Computed values

Within r2SCAN+rVV10, a-Hf0.77Ta0.17Al0.06O2.06 (remark: a learned potential made the glass) is found to have a harmonic lattice specific heat CV at 500 K of 0.333 J/(g K) and a harmonic lattice specific heat CV at 600 K of 0.345 J/(g K).